{"formula": "HoHg(110)/TiW(110) [bcc (110)] interface", "xc": "r2SCAN+rVV10", "work per unit area to separate the interface into two free surfaces [J/m^2]": 2.98, "minimum distance across the interface d_min [angstrom]": 2.92, "work function of HoHg minus that of TiW [eV]": -0.841}